Computed values

When tetragonal PbSn (I-4m2) is calculated with PET-MAD-S 1.6 (machine-learned potential), the conventional cell volume is 121.0 Å³ and the number of formula units Z is 2.
We ran PBEsol on hexagonal La3CoAl3Si2 (P-62m) and found that its conventional cell volume (Z = 1) is 187.5 Å³.
When monoclinic CdC2N2S2 (C2/c) is calculated with r2SCAN, the conventional cell volume is 531.5 Å³, the number of formula units Z is 4 and the volume per atom is 18.98 Å³.
We ran r2SCAN+rVV10 on orthorhombic SnP2S6 (Pnn2) and found that its conventional cell volume is 395.6 Å³, its number of formula units Z is 2 and its volume per atom is 21.98 Å³.
When tetragonal KMgP (P4/nmm) is calculated with PBE, the conventional cell volume (6 atoms) is 152.3 Å³.
We ran r2SCAN+U+rVV10 on tetragonal BiFeO3 and found that its conventional cell volume (5 atoms) is 65.25 Å³.
When tetragonal LaAuSb2 (P4/nmm) is calculated with BLYP, the conventional cell volume is 231.6 Å³ and the number of atoms in the cell is 8.
When monoclinic CuAgN2O4 (Cm) is calculated with PBE, the conventional cell volume is 261.2 Å³ and the number of atoms in the cell is 16.
When cubic Mg2Si (Fm-3m) is calculated with r2SCAN, the conventional cell volume (12 atoms) is 254.6 Å³ and the volume per atom is 21.22 Å³.
When Cu3SnO4 (Pnnm) is calculated with r2SCAN+rVV10, the conventional cell volume is 197.4 Å³, the number of atoms in the cell is 16 and the volume per atom is 12.34 Å³.
We ran PBE on monoclinic CrWMoO9 (P2/m) and found that its conventional cell volume (12 atoms) is 174.0 Å³ and its volume per atom is 14.50 Å³.
We ran PBE on orthorhombic BaSrCu2O4 (Amm2) and found that its conventional cell volume is 257.3 Å³ and its number of formula units Z is 2.
We ran r2SCAN on Mg5ZnGe3O12 (P1) and found that its conventional cell volume (Z = 2) is 559.2 Å³.
We ran HSE06+D3 on trigonal MnCr2O8 (P-3) and found that its conventional cell volume (Z = 1) is 143.4 Å³.
We ran HSE06 on trigonal HfLi3AuHg (P3m1) and found that its conventional cell volume is 111.3 Å³ and its number of formula units Z is 1.
We ran HSE06 on monoclinic Mn2Co4AlSn (C2/m) (remark: doubtful) and found that its conventional cell volume (16 atoms) is 228.0 Å³.
We ran r2SCAN on tetragonal Nb5In (P4/mmm) and found that its conventional cell volume (Z = 1) is 111.5 Å³.
We ran r2SCAN+rVV10 on hexagonal Cs2Ir3Sb3 (P63/mcm) and found that its conventional cell volume is 549.0 Å³ and its number of formula units Z is 2.
We ran r2SCAN on Sc4CS3 (P2/c) and found that its conventional cell volume (16 atoms) is 266.1 Å³.
When tetragonal Li3PO4 (I-42m) is calculated with PBEsol, the conventional cell volume (16 atoms) is 153.9 Å³.
We ran r2SCAN+U on rhombohedral CeNi(BO3)2 (R-3) and found that its conventional cell volume (hexagonal axes) is 318.3 Å³, its number of atoms in the cell is 30 and its volume per atom is 10.61 Å³.
When rhombohedral TaMoC2 (R-3m) is calculated with PBEsol, the conventional cell volume (hexagonal axes) is 126.6 Å³ and the number of formula units Z is 3.
When tetragonal Mg5La2Sc (I4/mmm) is calculated with PBEsol, the conventional cell volume (Z = 2) is 413.8 Å³.
We ran MACE-MPA-0 (machine-learned potential) on orthorhombic CsAuHgO2 (Cmme) and found that its conventional cell volume (20 atoms) is 467.2 Å³.